Computed values

At the HSE06 with spin–orbit coupling level, electrons in the conduction band of PtF4 (Fdd2) (remark: The electrons are so heavy that they may hop rather than move in bands, which the calculation assumes) shows a Seebeck coefficient at 300 K (doping 1e+18 per cm³) of -789 μV/K, a Seebeck coefficient at 300 K (doping 1e+19 per cm³) of -591 μV/K, a Seebeck coefficient at 300 K (doping 1e+20 per cm³) of -393 μV/K and a Seebeck coefficient at 300 K (doping 1e+21 per cm³) of -197 μV/K. At the r2SCAN+U with spin–orbit coupling level, holes in orthorhombic YCoO3 (remark: The holes are so heavy that they may hop rather than move in bands, which the calculation assumes) shows a Seebeck coefficient at 300 K (doping 1e+18 per cm³) of 841 μV/K, a Seebeck coefficient at 300 K (doping 1e+19 per cm³) of 643 μV/K, a Seebeck coefficient at 300 K (doping 1e+20 per cm³) of 444 μV/K and a Seebeck coefficient at 300 K (doping 1e+21 per cm³) of 248 μV/K. According to r2SCAN with spin–orbit coupling, holes in AuS (C2/m) (remark: The undoped crystal's own electrons and holes change the coefficient by 10 μV/K or more up to 10¹⁸ per cm³ at 600 K and up to 10¹⁹ at 900 K, and the second set's often at heavier doping and lower temperature too. Those values, of which some even have their sign reversed, hang on the gap, and on giving electrons and holes the same relaxation time. r2SCAN usually makes a gap too narrow. HSE06 gives these bands a gap of 1.00 eV) has a Seebeck coefficient at 300 K (doping 1e+18 per cm³) of 559 μV/K, a Seebeck coefficient at 300 K (doping 1e+19 per cm³) of 363 μV/K, a Seebeck coefficient at 300 K (doping 1e+20 per cm³) of 179 μV/K and a Seebeck coefficient at 300 K (doping 1e+21 per cm³) of 55 μV/K. According to r2SCAN with spin–orbit coupling, electrons in the conduction band of CaCO3-IIIb (P-1) has a Seebeck coefficient at 300 K (doping 1e+18 per cm³) of -667 μV/K, a Seebeck coefficient at 300 K (doping 1e+19 per cm³) of -469 μV/K, a Seebeck coefficient at 300 K (doping 1e+20 per cm³) of -274 μV/K and a Seebeck coefficient at 300 K (doping 1e+21 per cm³) of -106 μV/K. At the HSE06 with spin–orbit coupling level, holes in Mg2TiRh5B2 (P4/mbm) shows a Seebeck coefficient at 300 K (doping 1e+18 per cm³) of -2 μV/K, a Seebeck coefficient at 300 K (doping 1e+19 per cm³) of -2 μV/K, a Seebeck coefficient at 300 K (doping 1e+20 per cm³) of -3 μV/K and a Seebeck coefficient at 300 K (doping 1e+21 per cm³) of -2 μV/K. According to HSE06 with spin–orbit coupling, electrons in the conduction band of schiavinatoite (NbBO4) has a Seebeck coefficient at 300 K (doping 1e+18 per cm³) of -760 μV/K, a Seebeck coefficient at 300 K (doping 1e+19 per cm³) of -561 μV/K, a Seebeck coefficient at 300 K (doping 1e+20 per cm³) of -363 μV/K and a Seebeck coefficient at 300 K (doping 1e+21 per cm³) of -171 μV/K. At the r2SCAN with spin–orbit coupling level, holes in Tb(HCO2)3 (R3m) shows a Seebeck coefficient at 300 K (doping 1e+18 per cm³) of 790 μV/K, a Seebeck coefficient at 300 K (doping 1e+19 per cm³) of 591 μV/K, a Seebeck coefficient at 300 K (doping 1e+20 per cm³) of 393 μV/K and a Seebeck coefficient at 300 K (doping 1e+21 per cm³) of 193 μV/K. According to r2SCAN with spin–orbit coupling, holes in MgAl2O4 spinel has a Seebeck coefficient at 300 K (doping 1e+18 per cm³) of 821 μV/K, a Seebeck coefficient at 300 K (doping 1e+19 per cm³) of 623 μV/K, a Seebeck coefficient at 300 K (doping 1e+20 per cm³) of 424 μV/K and a Seebeck coefficient at 300 K (doping 1e+21 per cm³) of 228 μV/K. According to r2SCAN with spin–orbit coupling, electrons in AgScMo2O8 (P-3m1) has a Seebeck coefficient at 300 K (doping 1e+18 per cm³) of -705 μV/K, a Seebeck coefficient at 300 K (doping 1e+19 per cm³) of -507 μV/K, a Seebeck coefficient at 300 K (doping 1e+20 per cm³) of -312 μV/K and a Seebeck coefficient at 300 K (doping 1e+21 per cm³) of -138 μV/K. At the r2SCAN with spin–orbit coupling level, holes in ZnInGaTeS3 (P1) shows a Seebeck coefficient at 300 K (doping 1e+18 per cm³) of 559 μV/K, a Seebeck coefficient at 300 K (doping 1e+19 per cm³) of 365 μV/K, a Seebeck coefficient at 300 K (doping 1e+20 per cm³) of 200 μV/K and a Seebeck coefficient at 300 K (doping 1e+21 per cm³) of 78 μV/K. According to HSE06 with spin–orbit coupling, electrons in the conduction band of ordered Ba0.5Sr0.5CuSeF (P4mm) has a Seebeck coefficient at 300 K (doping 1e+18 per cm³) of -342 μV/K, a Seebeck coefficient at 300 K (doping 1e+19 per cm³) of -159 μV/K and a Seebeck coefficient at 300 K (doping 1e+20 per cm³) of -74 μV/K. At the r2SCAN with spin–orbit coupling level, holes in BaPtGe (P2_13) (remark: The undoped crystal's own electrons and holes change the coefficient by 10 μV/K or more up to 10²¹ per cm³ at 300 K, up to 10²¹ at 600 K and up to 10²¹ at 900 K, and the second set's often at heavier doping and lower temperature too. Those values hang on the overlap, and on giving electrons and holes the same relaxation time. HSE06 gives these bands no gap) shows a Seebeck coefficient at 300 K (doping 1e+18 per cm³) of 6 μV/K, a Seebeck coefficient at 300 K (doping 1e+19 per cm³) of 6 μV/K, a Seebeck coefficient at 300 K (doping 1e+20 per cm³) of 6 μV/K and a Seebeck coefficient at 300 K (doping 1e+21 per cm³) of 5 μV/K. According to r2SCAN with spin–orbit coupling, electrons in the conduction band of ScPt2Si (Cmcm) (remark: The undoped crystal's own electrons and holes change the coefficient by 10 μV/K or more up to 10²¹ per cm³ at 300 K, up to 10²¹ at 600 K and up to 10²¹ at 900 K, and the second set's often at heavier doping and lower temperature too. Those values, of which some even have their sign reversed, hang on the overlap, and on giving electrons and holes the same relaxation time) has a Seebeck coefficient at 300 K (doping 1e+18 per cm³) of 4 μV/K, a Seebeck coefficient at 300 K (doping 1e+19 per cm³) of 4 μV/K, a Seebeck coefficient at 300 K (doping 1e+20 per cm³) of 4 μV/K and a Seebeck coefficient at 300 K (doping 1e+21 per cm³) of 3 μV/K. At the HSE06 with spin–orbit coupling level, electrons in the conduction band of Rb2Bi2(SeO3)3F2 (Cm) shows a Seebeck coefficient at 300 K (doping 1e+18 per cm³) of -485 μV/K, a Seebeck coefficient at 300 K (doping 1e+19 per cm³) of -292 μV/K, a Seebeck coefficient at 300 K (doping 1e+20 per cm³) of -133 μV/K and a Seebeck coefficient at 300 K (doping 1e+21 per cm³) of -55 μV/K. According to HSE06 with spin–orbit coupling, holes in elpasolite Cs2KBiF6 has a Seebeck coefficient at 300 K (doping 1e+18 per cm³) of 731 μV/K, a Seebeck coefficient at 300 K (doping 1e+19 per cm³) of 532 μV/K, a Seebeck coefficient at 300 K (doping 1e+20 per cm³) of 335 μV/K and a Seebeck coefficient at 300 K (doping 1e+21 per cm³) of 146 μV/K. At the r2SCAN with spin–orbit coupling level, electrons in the conduction band of YBiSe3 (P2_1/m) (remark: The undoped crystal's own electrons and holes change the coefficient by 10 μV/K or more up to 10¹⁸ per cm³ at 900 K, and the second set's often at heavier doping and lower temperature too. Those values hang on the gap, and on giving electrons and holes the same relaxation time. r2SCAN usually makes a gap too narrow. HSE06 gives these bands a gap of 1.04 eV) shows a Seebeck coefficient at 300 K (doping 1e+18 per cm³) of -432 μV/K, a Seebeck coefficient at 300 K (doping 1e+19 per cm³) of -239 μV/K, a Seebeck coefficient at 300 K (doping 1e+20 per cm³) of -88 μV/K and a Seebeck coefficient at 300 K (doping 1e+21 per cm³) of -20 μV/K. According to r2SCAN with spin–orbit coupling, electrons in Sr2Sb2O2S3 (C2/m) has a Seebeck coefficient at 300 K (doping 1e+18 per cm³) of -477 μV/K, a Seebeck coefficient at 300 K (doping 1e+19 per cm³) of -286 μV/K, a Seebeck coefficient at 300 K (doping 1e+20 per cm³) of -138 μV/K and a Seebeck coefficient at 300 K (doping 1e+21 per cm³) of -33 μV/K. According to r2SCAN with spin–orbit coupling, holes in AgCuZrTe3 (C2/m) (remark: The undoped crystal's own electrons and holes change the coefficient by 10 μV/K or more up to 10¹⁸ per cm³ at 300 K, up to 10¹⁹ at 600 K and up to 10²⁰ at 900 K, and the second set's often at heavier doping and lower temperature too. Those values hang on the gap, and on giving electrons and holes the same relaxation time. r2SCAN usually makes a gap too narrow. HSE06 gives these bands a gap of 0.54 eV) has a Seebeck coefficient at 300 K (doping 1e+18 per cm³) of 392 μV/K, a Seebeck coefficient at 300 K (doping 1e+19 per cm³) of 221 μV/K, a Seebeck coefficient at 300 K (doping 1e+20 per cm³) of 84 μV/K and a Seebeck coefficient at 300 K (doping 1e+21 per cm³) of 34 μV/K. According to r2SCAN with spin–orbit coupling, electrons in the conduction band of Sr4Cu2O7 (P2_1/c) (remark: The undoped crystal's own electrons and holes change the coefficient by 10 μV/K or more up to 10¹⁹ per cm³ at 900 K, and the second set's often at heavier doping and lower temperature too. Those values hang on the gap, and on giving electrons and holes the same relaxation time. r2SCAN usually makes a gap too narrow) has a Seebeck coefficient at 300 K (doping 1e+18 per cm³) of -678 μV/K, a Seebeck coefficient at 300 K (doping 1e+19 per cm³) of -480 μV/K, a Seebeck coefficient at 300 K (doping 1e+20 per cm³) of -283 μV/K and a Seebeck coefficient at 300 K (doping 1e+21 per cm³) of -101 μV/K. According to HSE06 with spin–orbit coupling, electrons in BaAg2GeTe3S (P1) has a Seebeck coefficient at 300 K (doping 1e+18 per cm³) of -378 μV/K, a Seebeck coefficient at 300 K (doping 1e+19 per cm³) of -187 μV/K and a Seebeck coefficient at 300 K (doping 1e+20 per cm³) of -55 μV/K. According to r2SCAN with spin–orbit coupling, holes in Ca4Bi2O9 (P-3c1) has a Seebeck coefficient at 300 K (doping 1e+18 per cm³) of 703 μV/K, a Seebeck coefficient at 300 K (doping 1e+19 per cm³) of 505 μV/K and a Seebeck coefficient at 300 K (doping 1e+20 per cm³) of 307 μV/K. At the HSE06 with spin–orbit coupling level, electrons in the conduction band of Ba2YAuO6 (Fm-3m) shows a Seebeck coefficient at 300 K (doping 1e+18 per cm³) of -648 μV/K, a Seebeck coefficient at 300 K (doping 1e+19 per cm³) of -450 μV/K, a Seebeck coefficient at 300 K (doping 1e+20 per cm³) of -252 μV/K and a Seebeck coefficient at 300 K (doping 1e+21 per cm³) of -85 μV/K. According to HSE06 with spin–orbit coupling, holes in BaZrSi3O9 (P-6c2) has a Seebeck coefficient at 300 K (doping 1e+18 per cm³) of 699 μV/K, a Seebeck coefficient at 300 K (doping 1e+19 per cm³) of 501 μV/K, a Seebeck coefficient at 300 K (doping 1e+20 per cm³) of 302 μV/K and a Seebeck coefficient at 300 K (doping 1e+21 per cm³) of 110 μV/K. At the r2SCAN with spin–orbit coupling level, electrons in the conduction band of ZnIn3AsTe4 (P1) shows a Seebeck coefficient at 300 K (doping 1e+18 per cm³) of -206 μV/K, a Seebeck coefficient at 300 K (doping 1e+19 per cm³) of -70 μV/K and a Seebeck coefficient at 300 K (doping 1e+20 per cm³) of -56 μV/K.